Calculated properties

1. InAlO3 in P63/mmc: DFT (PBEsol) unit cell volume 108.8 Å³, number of formula units Z 2